DFT results

We ran DFT-PBEsol on fluorite-type AuGa2 and found that its unit cell volume (12 atoms) is 225.0 Å³ and its volume per atom is 18.75 Å³.

When TaW (space group Cmmm, no. 65) is calculated with RPBE, the conventional cell volume (4 atoms) is 69.07 Å³.

We ran PET-MAD-S 1.6 (machine-learned potential) on BaZn2P2 (space group I4/mmm) and found that its volume of the conventional unit cell (Z = 2) is 212.5 Å³.

We ran rSCAN on CdTe and found that its conventional cell volume (8 atoms) is 279.9 Å³.

When PtZn4 (space group Im-3m, no. 229) is calculated with DFT-r2SCAN, the unit-cell volume is 187.4 Å³ and the number of formula units Z is 2.

We ran DFT (LDA) on 4H-SiC (space group P63mc, no. 186) and found that its cell volume V (8 atoms) is 81.05 Å³.

When C8H2I4O4 (space group C2/m) is calculated with r²SCAN+D3(BJ), the unit cell volume (Z = 2) is 729.8 Å³ and the volume per atom is 20.27 Å³.

When GaAl3N4 (space group P-4m2, no. 115) is calculated with DFT-r2SCAN, the unit cell volume is 85.27 Å³ and the number of formula units Z is 1.

We ran DFT-r2SCAN on Sc4RhCo2Ag (space group R-3m, no. 166) (remark: doubtful: a missing or small moment may come from starting with too little spin, or none) and found that its conventional cell volume (hexagonal axes, Z = 3) is 397.8 Å³ and its volume per atom is 16.58 Å³.

When Mg5NiRh4 (space group P4/mmm, no. 123) is calculated with DFT-r2SCAN, the volume of the conventional unit cell is 145.7 Å³ and the number of formula units Z is 1.

When rock-salt BaS (space group Fm-3m, no. 225) is calculated with DFT-PBEsol, the volume of the unit cell is 255.2 Å³ and the number of formula units Z is 4.

We ran DFT-PBEsol on Ba2FeNbO6 (space group Fm-3m, no. 225) (remark: not the ground state) and found that its cell volume is 524.2 Å³, its number of formula units Z is 4 and its volume per atom is 13.10 Å³.